Simulation summary

compound & space group & theory & result \\
\hline
I-43d Bi4Ge3O12(110) on F-43m CdS(110) & - & r2SCAN+rVV10 with HSE06 band edges & valence band offset E_v(Bi4Ge3O12) − E_v(CdS) -0.816 eV \\
GdCl3 & P63/m & r2SCAN meta-GGA & hole effective density of states (Nv) at 300 K 3.1e+20 cm⁻³; energy separation to the next valence band of the same spin 0.00 eV; energy spacing ΔE between the α- and β-spin valence-band tops 0.00 eV \\